compound & symmetry & functional & B$_{0}$ [GPa] \\
\hline
Ti5Mn4Pt & P4/mmm & DFT (r2SCAN) & 127 \\
Cl$_{3}$Y & C2/m & r²SCAN+rVV10 & 13 \\
Cl$_{5}$MnRb$_{2}$ & I4mm & r²SCAN+U+rVV10 & 16 \\
Ba$_{9}$O$_{24}$Sc$_{2}$Si$_{6}$ & R$\bar{3}$ & DFT (r2SCAN) & 90 \\
Co$_{4}$Ge$_{6}$Mg & I$\bar{4}$2m & DFT (r2SCAN) & 142 \\
Hf$_{2}$Mg$_{2}$Ti & I4/mmm & DFT (r2SCAN) & 71 \\
LaTlSe2 & R-3m & SevenNet-l3i5 (machine-learned potential) & 35 \\
Nb$_{2}$SnTe$_{4}$ & P2$_{1}$/c & r²SCAN+rVV10 & 37 \\